Calculated properties

r2SCAN + SOC gives monoclinic AgPO2F2 (#15) a valence spin splitting of 0.00 meV, a valence spin splitting coefficient α of 0.00 eV Å, a conduction spin splitting of 0.00 meV and a conduction spin splitting coefficient α of 0.00 eV Å.